Computed values

Compound & Space group & Case & Theory & Remark & Result \\
\hline
Co$_{2}$CuCaF$_{8}$ & Cmmm & - & r2SCAN+U & - & field gradient Vzz (Ca) 2.96 ×10²¹ V/m²; field gradient's asymmetry (Ca) 0.96; quadrupole coupling size (Ca) 2.92 MHz; highest NQR line (Ca) 0.563 MHz; field gradient Vzz (Cu) -27.3 ×10²¹ V/m²; field gradient's asymmetry (Cu) 0.01 \\
calcium copper nitride (Ca$_{8}$CuN$_{2}$) & C2/m, No. 12 & - & r2SCAN meta-GGA & - & shear modulus 14.2 GPa; Young's modulus 37.1 GPa; Poisson ratio 0.31; density 2.22 g/cm³; hydrostatic bulk modulus 32.0 GPa; universal anisotropy index 1.9 \\
Pu6VO12 & P-1 & - & r2SCAN+U & - & plasma frequency 0.29 eV; rms Fermi velocity 0.34 ×10⁵ m/s; resistivity times mean free path 216 ×10⁻¹⁶ Ω m²; lowest plasma frequency 0.19 eV; highest plasma frequency 0.39 eV; resistivity times mean free path along best axis 136 ×10⁻¹⁶ Ω m² \\
Ca$_{3}$Cu$_{3}$(AsO$_{4}$)$_{4}$ & P2$_{1}$/c, No. 14 & - & r2SCAN and HSE06 & - & static dielectric constant 14.1 \\
Hf2Ir3Ni3 & Pmmm & +0.75% biaxial strain in the (010) plane & r2SCAN meta-GGA & - & density of states within about 0.2 eV of the Fermi level 0.819 states/eV per atom; energy relative to the unstrained cell 1.741 meV/atom; mean in-plane stress, positive in tension 2.685 GPa \\
Bi$_{10}$O$_{12}$(SeO$_{4}$)$_{3}$ & C2, No. 5 & O$_{i}$ & HSE06 hybrid DFT & - & transition level above valence band (+1/0) 0.98 eV; transition level below conduction band (+1/0) 2.93 eV; transition level above valence band (0/-2) 1.60 eV; transition level below conduction band (0/-2) 2.31 eV \\
calcium palladium silicide (Ca$_{3}$PdSi$_{3}$) & Cmcm, No. 63 & - & linear response in r2SCAN & - & electron-phonon coupling λ 0.43 \\
Sc-In compound Sc$_{7}$In$_{3}$ & Immm, No. 71 & - & r2SCAN meta-GGA & - & formation energy -0.42 eV/atom \\
Rb$_{2}$SICl$_{3}$Br$_{2}$ & Fmm2, No. 42 & - & r2SCAN meta-GGA & without LO-TO splitting & highest zone-center phonon frequency 316 cm-1 \\
Ni$_{3}$Pa(BO$_{3}$)$_{4}$ & C2, No. 5 & - & HSE06 hybrid DFT & - & computed band gap 0.37 eV \\
La-Ni-Bi compound LaNiBi & F-43m, No. 216 & - & r2SCAN meta-GGA & - & largest Pockels coefficient 3.65 pm/V; largest n3r 344 pm/V; largest n3r over the permittivity along the field 14.3 pm/V; refractive index 4.552 \\
HfZrCSb & P6$_{3}$mc, No. 186 & - & r2SCAN meta-GGA & - & lattice constant a 3.439 Å; lattice constant c 13.80 Å \\
Ag-Al compound Ag$_{4}$Al$_{7}$ & C2/m, No. 12 & - & r2SCAN meta-GGA & - & shear modulus 42.2 GPa; Young's modulus 111 GPa; Poisson ratio 0.31; density 5.74 g/cm³; hydrostatic bulk modulus 99.8 GPa; universal anisotropy index 0.13 \\
ordered In$_{0.5}$Ga$_{0.5}$P$_{0.5}$Sb$_{0.5}$ & Pmm2, No. 25 & - & r2SCAN meta-GGA & - & volume 27.1 Å³/atom \\
Cmcm ZrSi2(021) on Pm-3m SrTl(110) & - & - & r2SCAN+rVV10 & - & work of separation 1.63 J/m²; shortest distance across 2.60 Å; contact potential 1.76 eV \\
calcium holmium tantalum oxide (Ca$_{2}$HoTaO$_{6}$) & P2$_{1}$/c, No. 14 & T = 300 K & r2SCAN meta-GGA & - & frequency below which heat is carried in 100 nm grains (50%) 71 cm-1; frequency below which heat is carried in 100 nm grains (90%) 281 cm-1 \\
Ba-Sn compound BaSn & Cmcm, No. 63 & (001) slab, a half-occupied layer of BaSn termination above BaSn & r2SCAN meta-GGA & - & outer atoms move out from slab middle (Ba) -0.05 Å; outer atoms move out from slab middle (Sn) -0.20 Å \\
Ba$_{2}$Y$_{2}$Ge$_{4}$O$_{13}$ & C2/c, No. 15 & - & r2SCAN meta-GGA & - & energy above hull 0.0 meV/atom; cohesive energy 5.78 eV/atom; density 5.23 g/cm³ \\
palladium titanium sulfide (PdTi$_{4}$S$_{8}$) & C2/m, No. 12 & - & r2SCAN meta-GGA & - & permittivity at 633 nm (ε1) 4.2; permittivity at 633 nm (ε2) 12 \\
scandium aluminum phosphide (ScAl$_{4}$P$_{5}$) & I-4, No. 82 & - & HSE06 hybrid DFT & - & computed smallest direct gap 2.624 eV \\
lithium indium germanide (Li$_{2}$In$_{3}$Ge$_{3}$) & Imm2, No. 44 & (110) slab & r2SCAN meta-GGA & - & work function 3.89 eV \\
Ba9Hf7O21 & P4/mmm & - & r2SCAN meta-GGA & - & formation energy -3.40 eV/atom \\
NaPbB$_{5}$O$_{9}$ & P2$_{1}$/c, No. 14 & Bi$_{Pb}$, growth conditions giving the lowest defect formation energy & r2SCAN with HSE06 band edges & further charges may be stable & formation energy with Fermi level in mid gap 0.52 eV \\
hafnium zirconium palladium antimonide (HfZr$_{2}$Pd$_{4}$Sb$_{4}$) & I-42m, No. 121 & hole-type charge carriers & r2SCAN + SOC & The undoped crystal's own electrons and holes change the coefficient by 10 μV/K or more up to 10¹⁸ per cm³ at 600 K and up to 10¹⁹ at 900 K, and the second set's often at heavier doping and lower temperature too. Those values hang on the gap, and on giving electrons and holes the same relaxation time. HSE06 gives these bands a gap of 0.77 eV & highest power factor over relaxation time (300 K) 19 ×10¹⁰ W/(m K² s); highest power factor over relaxation time (600 K) 45 ×10¹⁰ W/(m K² s); highest power factor over relaxation time (900 K) 61 ×10¹⁰ W/(m K² s) \\